Crystal & Space group & Case & experimental value & Method & Result \\
\hline
AgPrAs2 & Pnma, no. 62 & - & - & isotropic Eliashberg theory in r2SCAN & superconducting temperature by isotropic Eliashberg theory 0.0 K \\
Nb2Ge & I4/mcm & - & Nb2Ge (phase not stated): superconducting temperature = 1.9 K & isotropic Eliashberg theory in r2SCAN & superconducting temperature by isotropic Eliashberg theory 5.3 K \\
Cu2HfGa & Fm-3m & spin-orbit: if heavy & - & Eliashberg theory (on r2SCAN's linear response, with PBEsol's spin-orbit correction) & superconducting temperature by isotropic Eliashberg theory 0.3 K; superconducting temperature by anisotropic Eliashberg theory in r2SCAN, with any correction for spin-orbit coupling 0.3 K; electron-phonon coupling λ 0.42; logarithmic mean energy of the phonons that couple in r2SCAN, with any correction for spin-orbit coupling 9.6 meV; Sommerfeld coefficient γ in r2SCAN, with any correction for spin-orbit coupling 3.65 mJ/(mol K²); London penetration depth without defects 40 nm \\
La4As3 & I-43d, no. 220 & - & superconducting temperature = 0.65 K (anti-Th3P4 type) & isotropic Eliashberg theory in PBEsol & superconducting temperature by isotropic Eliashberg theory 4.3 K \\